| formula | theory | result |
|---|---|---|
| pyroxene-type BiGaO₃(010) with a hexagonal Ru(101̄1) overlayer | r²SCAN+rVV10 | minimum atom–atom distance between film and substrate 2.30 angstrom; interface dipole (ID) 2.09 eV |
| Fm-3m TaN(100) on Fm-3m Na2Se(110) | r²SCAN+rVV10 | minimum atom–atom distance between film and substrate 2.54 angstrom; interface dipole (ID) 0.475 eV |
| rhombohedral KHoS₂(101̄1) with a tetragonal CoPt(100) overlayer | r²SCAN+rVV10 | minimum atom–atom distance between film and substrate 2.30 angstrom; interface dipole (ID) 1.33 eV |
| Amm2 BaTiO3(100) on Fm-3m Xe(100) | r²SCAN+rVV10 | minimum atom–atom distance between film and substrate 3.51 angstrom |
| pyrochlore-type La₂Zr₂O₇(110) with a cubic LaRu₂(110) overlayer | r²SCAN+rVV10 | minimum atom–atom distance between film and substrate 2.07 angstrom; interface dipole (ID) 1.08 eV |
| cubic CeO₂(111) with a CaF2-type NiSi₂(111) overlayer | r²SCAN+rVV10 | minimum atom–atom distance between film and substrate 1.67 angstrom; interface dipole (ID) 0.24 eV |
| high-temperature BaGeO₃(001) with a tetragonal YSi₂(103) overlayer | r²SCAN+rVV10 | minimum atom–atom distance between film and substrate 2.20 angstrom; interface dipole (ID) 2.27 eV |
| Fm-3m NbC(100) on F-43m GaN(100) | r²SCAN+rVV10 | minimum atom–atom distance between film and substrate 1.82 angstrom; interface dipole (ID) -4.26 eV |
| chalcopyrite MgGeP₂(110) with an orthorhombic Nb₅B₆(010) overlayer | r²SCAN+rVV10 | minimum atom–atom distance between film and substrate 2.11 angstrom; interface dipole (ID) -0.77 eV |
| cubic perovskite KMgH₃(110) with a cubic TaIr₃(110) overlayer | r²SCAN+rVV10 | minimum atom–atom distance between film and substrate 1.79 angstrom; interface dipole (ID) 0.23 eV |
| cubic ScNiBi(100) with a TaN(112̄0) [P6̄2m] overlayer | r²SCAN+rVV10 | minimum atom–atom distance between film and substrate 1.86 angstrom |
| t-ZrO₂(001) with a NaCl-type ThP(100) overlayer | r²SCAN+rVV10 | minimum atom–atom distance between film and substrate 2.32 angstrom; interface dipole (ID) -1.05 eV |
| orthorhombic SiSe₂(110) with a monoclinic La₂Si₂O₇(001) overlayer | r²SCAN+rVV10 | minimum atom–atom distance between film and substrate 2.75 angstrom |
| B3 AlSb(110) with a cubic TbHg(110) overlayer | r²SCAN+rVV10 | minimum atom–atom distance between film and substrate 2.74 angstrom; interface dipole (ID) -0.61 eV |
| orthorhombic GeS(100) with a cubic TmAu(111) overlayer | r²SCAN+rVV10 | minimum atom–atom distance between film and substrate 2.53 angstrom; interface dipole (ID) -1.54 eV |
| SiO₂(101) [P4₁2₁2] with a tetragonal CuAl₂(110) overlayer | r²SCAN+rVV10 | minimum atom–atom distance between film and substrate 1.87 angstrom; interface dipole (ID) -2.04 eV |